DFT results

crystal; symmetry; theory; result
LaNi4Si; Cmmm; r²SCAN; unit cell volume (Z = 2) 169.6 Å³
rhombohedral ZnMg4O5; R-3m, #166; AM05; "cell volume (hexagonal axes) 287.8 Å³; number of formula units Z 3; volume per atom 9.592 Å³"
orthorhombic niobium(V) oxide; Pbam, #55; r²SCAN; unit-cell volume (Z = 2) 240.7 Å³
rhombohedral Y4SeS2; R-3m, #166; HSE06; "unit-cell volume (hexagonal axes, 21 atoms) 503.6 Å³; volume per atom 23.98 Å³"
tetragonal Cu2RuW; I-4m2, #119; r²SCAN; "cell volume V (8 atoms) 104.5 Å³; volume per atom 13.06 Å³"
C54 titanium disilicide; -; r²SCAN+D3(BJ); cell volume (Z = 8) 328.5 Å³
hcp iridium; P6_3/mmc, #194; HSE06; "unit-cell volume (2 atoms) 28.24 Å³; volume per atom 14.12 Å³"
tetragonal Sn2Ge5Si; I-42m, #121; GFN1-xTB (tight binding); "unit cell volume 411.0 Å³; number of formula units Z 2"
monoclinic Ga4TeSe2S; Cm, #8; r²SCAN+D3(BJ); "conventional cell volume 404.1 Å³; number of formula units Z 2"
Si8Se3S; Cm; BEEF-vdW; "unit-cell volume 578.5 Å³; number of atoms in the cell 24"
rhombohedral Ge2Te3; R-3m, #166; r²SCAN+rVV10; "cell volume (hexagonal axes) 410.7 Å³; number of formula units Z 3; volume per atom 27.38 Å³"
Ni3Ti-type Pd3Zr; -; revPBE; "unit cell volume 265.8 Å³; number of atoms in the cell 16; volume per atom 16.61 Å³"
Ca3Fe4O9; C2/m; r²SCAN+U; unit cell volume (Z = 2) 363.2 Å³
trigonal ordered Mg0.5Cd0.5S; P3m1, #156; GGA-PBE; "volume of the unit cell (4 atoms) 98.22 Å³; volume per atom 24.55 Å³"
cubic V2U; Fd-3m, #227; MACE-MPA-0 (machine-learned potential); volume of the conventional unit cell (Z = 8) 391.1 Å³
hexagonal Mo3WS8; P-6m2, #187; r²SCAN+rVV10; "volume of the conventional unit cell 217.0 Å³; number of formula units Z 1; volume per atom 18.08 Å³"
triclinic Ni15GdBa15LiO32; P1, #1; r²SCAN+U; "cell volume 994.6 Å³; number of atoms in the cell 64"
monoclinic ZnPb2MgTe4; Cm, #8; PET-OMat-S (machine-learned potential); "unit cell volume 558.0 Å³; number of formula units Z 2"
rhombohedral Sn6In4Zn2Ba7Br2; R-3m, #166; r²SCAN+rVV10; "volume of the unit cell (hexagonal axes) 2134 Å³; number of atoms in the cell 63"
tetragonal AlAgSiTe4; I-4, #82; r²SCAN; "unit cell volume 435.4 Å³; number of atoms in the cell 14; volume per atom 31.10 Å³"
monoclinic AgIrBa4; C2/c, #15; r²SCAN; unit-cell volume (Z = 4) 975.1 Å³
trigonal GaIn7TeSe7; P3m1, #156; PET-MAD-S 1.6+D3(BJ) (machine-learned potential); "volume of the unit cell 469.4 Å³; number of formula units Z 1; volume per atom 29.34 Å³"
tetragonal Mg2Na2AsSb; P4mm, #99; PBEsol+D3; "volume of the unit cell 144.6 Å³; number of atoms in the cell 6"
Rb2LiZrOF5; I4mm; AM05; "unit cell volume 315.9 Å³; number of formula units Z 2"